First-principles data

| Compound | Symmetry | System | Theory | Remark | Result |
|---|---|---|---|---|---|
| tetragonal Cd3 Te4 Zn1 | I-42m | Te self-interstitial (Te_i) | r2SCAN+rVV10 with HSE06 band edges | - | full width at half maximum of the emission band at 300 K for electron capture at charge +1 0.23 eV |
| Sr2Si2Se5 | P21/c | Sr vacancy, site 4e at 0.02 0.16 0.47 | r2SCAN+rVV10 with HSE06 band edges | further charges may be stable | full width at half maximum of the emission band at 300 K for electron capture at charge +1 0.45 eV |
| hexagonal Ag1 La3 S7 Si1 | P63 | Co substitutional on La (Co_La) | r2SCAN with HSE06 band edges | further charges may be stable | emission linewidth at 300 K for hole capture by the -2 charge state 0.42 eV |
| LiN3 | C2/m | N vacancy, site 2d at 0 0.5 0.5 | r2SCAN with HSE06 band edges | - | emission linewidth at 300 K for hole capture by the 0 charge state 1.12 eV |
| monoclinic Ca3 P14 Si8 | P21/c | Ca vacancy (V_Ca), site multiplicity 4, Wyckoff letter e, coordinates 0.33 0.15 0.83 | r2SCAN with HSE06 band edges | further charges may be stable | full width at half maximum of the emission band at 300 K for electron capture at charge -1 0.20 eV |
| cubic Ca3 In2 O12 Si3 | Ia-3d | Mg substitutional on In (Mg_In) | r2SCAN with HSE06 band edges | further charges may be stable | full width at half maximum of the emission band at 300 K for electron capture at charge 0 0.77 eV |
| AgInW2O8 | P2/c | Ag vacancy | r2SCAN with HSE06 band edges | further charges may be stable | full width at half maximum of the emission band at 300 K for electron capture at charge 0 0.48 eV |
| Ba2BiInS5 | Cmc21 | Eu on Bi's site | r2SCAN+rVV10 with HSE06 band edges | - | emission linewidth at 300 K for hole capture by the -1 charge state 0.31 eV |
| orthorhombic Ba1 Ni1 O2 | Cmcm | Ni vacancy (V_Ni) | r2SCAN with HSE06 band edges | further charges may be stable | full width at half maximum of the emission band at 300 K for electron capture at charge -1 0.39 eV |
| rhombohedral Li8 Nb7 O24 Ta1 | R3 | H interstitial (H_i) | r2SCAN with HSE06 band edges | - | emission linewidth at 300 K for hole capture by the 0 charge state 0.62 eV |
| yavapaiite-type BaGe(PO4)2 | - | Al substitutional on Ge (Al_Ge) | r2SCAN with HSE06 band edges | further charges may be stable | full width at half maximum of the emission band at 300 K for electron capture at charge 0 0.94 eV |
| tetragonal Mg3 O4 Zn1 | P4/mmm | O vacancy (V_O), 1d site at (0.5, 0.5, 0.5) | r2SCAN with HSE06 band edges | - | full width at half maximum of the emission band at 300 K for electron capture at charge +2 0.63 eV |